Simulation summary

TiV3O9 (No. 12); r2SCAN+U (remark: the magnetic order is undecided); magnetic moment: 1.00 μB per formula unit